Simulation summary

DFT (PBEsol) gives NiP (Cmcm, #63) a cell volume V (Z = 4) of 94.46 Å³. r2SCAN meta-GGA predicts that Au2Pb (Fd-3m) has a cell volume V (Z = 8) of 525.1 Å³. OFR2 gives MgHfAg4 (Cmmm, #65) a cell volume V of 209.8 Å³, a number of atoms in the cell of 12 and a volume per atom of 17.48 Å³. r2SCAN meta-GGA predicts that CuAu2O4 (Cmmm, #65) has a cell volume V (Z = 2) of 199.9 Å³. r²SCAN+D4 predicts that tetragonal antiperovskite Li2(OH)Cl has a cell volume V of 56.70 Å³ and a number of formula units Z of 1. DFT-LDA predicts that AsSO3F (P21/m, #11) has a cell volume V of 175.7 Å³ and a number of atoms in the cell of 12. r2SCAN meta-GGA gives quaternary Heusler VMnCoAl (F-43m, #216) a cell volume V (Z = 4) of 184.2 Å³. r2SCAN meta-GGA gives LaSO (Cmce, #64) a cell volume V of 467.8 Å³ and a number of formula units Z of 8. r²SCAN+U predicts that BaTm2NiO5 (Immm, #71) has a cell volume V (Z = 2) of 237.6 Å³. vdW-DF-cx gives NbWTi2O8 (Immm, #71) a cell volume V (Z = 2) of 263.2 Å³. r2SCAN meta-GGA gives NiSnS (Pca21) a cell volume V (12 atoms) of 204.4 Å³. PET-MAD-S 1.6 (machine-learned potential) gives Li4H4SeSO10 (P1, #1) a cell volume V of 213.2 Å³ and a number of formula units Z of 1.